Computed values

Q: What does DFT-r2SCAN give for orthorhombic Sm₃Co₂Ge₃ [Cmcm, no. 63]?
A: The largest local spin moment inside an atomic sphere, neglecting 4f moments is 1.43 μB and the stabilization energy of the best altermagnetic state over the best competing magnetic state is -50 meV per magnetic atom.

Q: What does DFT-PBEsol give for Ruddlesden-Popper Ba₂SnO₄ ([110] axis strained by +2%, remaining dimensions unchanged)?
A: The electron effective mass m* is 0.38 m0.

Q: What does r2SCAN+rVV10 give for hexagonal YCuPb [P6₃/mmc, no. 194]?
A: The atomic volume is 22 Å³ per atom.

Task: estimate the r2SCAN+rVV10 result for a monoclinic Ba₅Cd₂Sb₄O₂(010) slab [C2/m, no. 12] (Ba₅Cd₂Sb₄O₂ termination above Ba₅Cd₂Sb₄O₂).
Answer: direction-averaged surface stress (tensile positive) 0.5 N/m

Q: What does r2SCAN+U give for monoclinic Li₃Mg₂MoO₆ [C2/m, no. 12]?
A: The Mg-site Vzz is -0.41 ×10²¹ V/m², the asymmetry parameter η of the Mg EFG tensor is 0.95, the absolute value of the nuclear quadrupole coupling constant of magnesium is 1.99 MHz, the highest pure quadrupole resonance frequency of magnesium is 0.530 MHz, the Mo-site Vzz is 6.09 ×10²¹ V/m² and the asymmetry parameter η of the Mo EFG tensor is 0.24.

Q: What does r2SCAN+rVV10 shifted to the HSE06 gap give for triclinic KBr₄ [P1̄, no. 2]?
A: The calculated blueshift of the absorption onset from the bandgap is 0.05 eV, the photon energy at which the direct absorption coefficient reaches 10 μm⁻¹ is 2.79 eV, the direct contribution to the absorption coefficient at 589 nm is 0.00 per μm and the ideal PCE at 0.5 μm absorber thickness (direct transitions only) is 8.0 %.

Q: What does DFT-r2SCAN give for tetragonal Ti₅Mn₄Fe [P4/mmm, no. 123]?
A: The C11 is 173 GPa, the C12 is 18.4 GPa, the C13 is 20.7 GPa, the C33 is 143 GPa, the C44 is 58.2 GPa and the C66 is 56.3 GPa.

Task: estimate the DFT-r2SCAN result for Y4CoSn [C2/c].
Answer: ΔHf -0.3 eV atom⁻¹

Q: What does r2SCAN+D3(BJ) give for monoclinic Bi₃SbSe₄Te₂ [Cm, no. 8]?
A: The average distance from Sb to its 6 nearest neighbors is 2.922 Å and the average distance from Bi to its 6 nearest neighbors is 3.025 Å.

Task: estimate the DFT-r2SCAN result for orthorhombic TiCoGe₂ [Pbam, no. 55].
Answer: C44 76.4 GPa, C55 96.1 GPa and C66 78.4 GPa

Q: What does r2SCAN+rVV10 give for orthorhombic Ba₅Sb₄(100)/tetragonal MgF₂(100)?
A: The interface separation energy is 0.77 J m⁻², the shortest nearest-neighbour distance across the interface is 2.57 Å and the interface dipole is -0.21 eV.

Task: estimate the DFT-r2SCAN result for tetragonal La₂MgCu₄Al₃ [P4̄m2, no. 115].
Answer: occupation n_5d per La atom 2.4, normalized first moment of the occupied La 5d projected density of states about EF -2.01 eV, occupation n_4f per La atom 0.1, normalized first moment of the occupied La 4f projected density of states about EF -1.68 eV, occupation n_3d per Cu atom 9.7 and normalized first moment of the occupied Cu 3d projected density of states about EF -3.26 eV

Q: What does DFT-HSE06 give for monoclinic Cs₂AgVCl₆ [C2/m, no. 12]?
A: The largest unsigned sphere-projected magnetic moment among vanadium sites is 1.76 μB.

Q: What does DFT-r2SCAN give for monoclinic Sc₂Cr₃Ge₄ [P2₁/c, no. 14]?
A: The mean Bader effective charge QB of Sc is 1.52 e, the mean Bader effective charge QB of Cr is 0.65 e and the mean Bader effective charge QB of Ge is -1.25 e.

Task: estimate the r2SCAN+rVV10 result for C15H17FeI2N2O3 [P-1].
Answer: C–I nearest-neighbor distance 2.10 Å

Task: estimate the r2SCAN+SOC result for silicon on the gallium site in MAX-phase V₂GaC (1 out of 8).
Answer: N(E) within ~0.4 eV of EF 0.560 states/eV per atom